Calculated properties

With r²SCAN+U, we obtain for MnSn2O6 (P42/mnm) a total magnetic moment of 3.00 μB/formula unit.
Calculations on MnFe₄Ga (P3̄m1) with r²SCAN yield a total magnetic moment of 13.06 μB per formula unit.
With r²SCAN, we obtain for orthorhombic CaHfO₃ (Pnma) a total magnetic moment per formula unit of 0.00 μB.
With PBEsol, we obtain for LaMnOTe₂ (C2/m) a total magnetic moment of 3.99 μB per formula unit.
Calculations on MnPdNi₂ (I4/mmm) with PBE (remark: another spin order may be lower) yield a magnetic moment per formula unit of 5.03 μB.
Calculations on Fe₂Pd (P6̄m2) with PW91 (remark: another spin order may be lower) yield a M_tot of 5.73 μB per formula unit.
With r²SCAN, we obtain for NiPd₂Zn (Fm3̄m) a magnetic moment of 0.94 μB/formula unit.
With r²SCAN, we obtain for Au₂Hf₂O₅ (C2) a magnetic moment of 0.00 μB/formula unit.